First-principles data

HSE06+D3 gives C15H10O2 (P-1) a distance from C to its farthest first-shell neighbor of 1.482 Å.

HSE06+D3 gives C2I4O2Pt2 (C2/c) (at 6 GPa) a distance from C to its farthest first-shell neighbor of 1.137 Å and a ΔV/V of -26.95 %.